* KCr₃As₃ (P2₁/m): r2SCAN+rVV10 unit cell volume 304.6 Å³, number of formula units Z 2
* ZnCdAt₄ (P222₁): PBEsol unit cell volume 493.0 Å³, number of formula units Z 2, volume per atom 41.08 Å³
* CuSn₂SbTe₄ (R3m): r²SCAN unit cell volume (hexagonal axes) 727.9 Å³, number of formula units Z 3, volume per atom 30.33 Å³
* LiVMoO₆ (P1̄): r²SCAN unit cell volume (Z = 2) 209.2 Å³, volume per atom 11.62 Å³
* CoPt₆Sn (P4/mmm): AM05 unit cell volume (8 atoms) 120.1 Å³
* HfPtSi (Pnma): PET-OMAD-S (machine-learned potential) unit cell volume 189.4 Å³, number of atoms in the cell 12, volume per atom 15.78 Å³
* Co₂Pt₃ (R3̄m): r²SCAN unit cell volume (hexagonal axes) 207.9 Å³, number of atoms in the cell 15
* Hf₃SiO₈ (I4̄2m): r²SCAN unit cell volume 253.4 Å³, number of atoms in the cell 24
* BaAg2SiS4 (I-42m): AM05 unit cell volume 360.5 Å³, number of atoms in the cell 16
* CuGaOS (P3m1): PBE unit cell volume 63.37 Å³, number of atoms in the cell 4, volume per atom 15.84 Å³
* Zn₃GaO₄ (I4̄2m): r²SCAN unit cell volume 194.7 Å³, number of atoms in the cell 16
* MnFePtPd (Pmmm): LDA (remark: not the ground state) unit cell volume (Z = 1) 51.73 Å³
* Ni₂ZnTi (Fm3̄m): LDA unit cell volume 188.1 Å³, number of atoms in the cell 16
* CuSn₂Te₃ (Immm): r²SCAN unit cell volume 332.4 Å³, number of formula units Z 2
* Ba₉La₃Mg₅Nb₇O₃₆ (Pmm2): r²SCAN unit cell volume (60 atoms) 809.4 Å³
* SnHgSTe (R3m): PBEsol unit cell volume (hexagonal axes) 399.4 Å³, number of formula units Z 3
* Y₃MgIr₂PdZn₂ (Amm2): r²SCAN unit cell volume (18 atoms) 352.4 Å³
* Cs₂RuF₆ (Fm3̄m): r²SCAN unit cell volume 730.6 Å³, number of atoms in the cell 36
* HfNi₄Cd (F4̄3m): r²SCAN unit cell volume 315.4 Å³, number of formula units Z 4
* Ba₃Sr₂CaPd₃Ag₃ (C2): r²SCAN unit cell volume (Z = 2) 733.1 Å³, volume per atom 30.54 Å³
* GeSnO₄ (Cmmm): rigid-ion Morse (force field) unit cell volume 127.6 Å³, number of atoms in the cell 12
* Cs₄Li₄Cu₂Ga₂Se₅S₃ (C2): r²SCAN unit cell volume 1999 Å³, number of formula units Z 4, volume per atom 24.99 Å³
* K₄CuCl₅ (R3m): r²SCAN unit cell volume (hexagonal axes) 1087 Å³, number of atoms in the cell 30
* HfCrAl6 (P4/mmm): r²SCAN unit cell volume (8 atoms) 126.9 Å³
* TiVC2 (P4/mmm): r²SCAN unit cell volume 37.91 Å³, number of atoms in the cell 4, volume per atom 9.476 Å³
* Y₂MgSbPo₂ (P3̄m1): r2SCAN+rVV10 unit cell volume 179.8 Å³, number of atoms in the cell 6
* SrFeO3 (R-3m): r2SCAN+U unit cell volume (hexagonal axes) 720.6 Å³, number of formula units Z 12
* fcc Ru: AM05 unit cell volume 53.15 Å³, number of atoms in the cell 4
* rock-salt LaO (Fm3̄m): SCAN unit cell volume (Z = 4) 135.1 Å³
* Rb₄CuPBr₃ (P6̄m2): PET-OMat-S (machine-learned potential) unit cell volume 379.1 Å³, number of formula units Z 1
* SrPdP (P6̄m2): rMS-RPBEl unit cell volume (Z = 1) 67.62 Å³
* Tl₂CuMoF₆ (Fm3̄m): HSE06 unit cell volume (40 atoms) 650.0 Å³